First-principles data

r2SCAN+rVV10 run on RbCuZrSe3 in No. 63 finished: unit cell volume (Z = 4) = 599.8 Å³